P63/mmc PtSb(10-10) on Fm-3m Na2O(111); r2SCAN+rVV10; shortest interfacial contact distance: 2.01 Å; interface dipole: 2.21 eV
La₂Pt₄AgSi₃ in P-4m2, no. 115; r²SCAN; stiffness coefficient c11: 196 GPa; stiffness coefficient c12: 99.0 GPa; stiffness coefficient c13: 128 GPa; stiffness coefficient c33: 204 GPa; stiffness coefficient c44: 44.8 GPa; stiffness coefficient c66: 11.5 GPa
HfTi5C3 in C2/m; r2SCAN+SOC; near-Fermi-level density of states (DOS, window half-width ≈ 0.4 eV): 0.605 states/eV per atom
La₂Y₃LuO₉ in P3m1, no. 156, -0.8% biaxial strain in the (10-10) plane; SevenNet-l3i5 (machine-learned potential); energy relative to the unstrained structure: 0.312 meV per atom; mean in-plane stress (negative in compression): -0.429 GPa
W₄Mo₃Cr in P4/mmm, no. 123; r²SCAN; imaginary part of the interband dielectric function at 3 eV: 23; imaginary part of the interband dielectric function at 5 eV: 23
Ba₃Al(BO₃)₃ in R-3, no. 148, at 600 K; r²SCAN; 50% thermal conductivity accumulation frequency: 54 cm⁻¹; 90% thermal conductivity accumulation frequency: 178 cm⁻¹
BaAu2Ge2 in I4/mmm; isotropic Eliashberg theory in r2SCAN; isotropic Eliashberg Tc: 2.1 K
Pb₄ZrTi₃O₁₂ in I4mm, no. 107, substitutional N on the O site (N_O), site 8d at 0.25 0 0.82, in the growth that favours it most; r2SCAN with HSE06 band edges; defect formation energy ΔHD,q (q = +1, EF = EV): 2.82 eV; defect formation energy ΔHD,q (q = 0, EF = EV): 3.46 eV; defect formation energy ΔHD,q (q = -1, EF = EV): 4.18 eV
Sr₅Zn in P4/mmm, no. 123; r²SCAN; atomization energy per atom: 1.78 eV atom⁻¹; theoretical density: 2.99 g/cm^3
VWMo₄ in Cmmm, no. 65; r²SCAN; imaginary part of the interband dielectric function at 0.5 eV: 26; imaginary part of the interband dielectric function at 0.75 eV: 22; imaginary part of the interband dielectric function at 1 eV: 31; imaginary part of the interband dielectric function at 1.25 eV: 35; imaginary part of the interband dielectric function at 1.5 eV: 34; imaginary part of the interband dielectric function at 2 eV: 26
La₂ZnSe₄ in P2₁/m, no. 11; r2SCAN+rVV10; Vzz at the Zn nucleus: -1.14 ×10²¹ V/m²; Zn quadrupolar asymmetry parameter ηQ: 0.72; unsigned quadrupole coupling constant (QCC) of Zn: 3.37 MHz; highest ν_NQR(Zn): 0.933 MHz
TmHO in F-43m; HSE06 (remark: 4f levels left out); calculated Eg^dir: 5.66 eV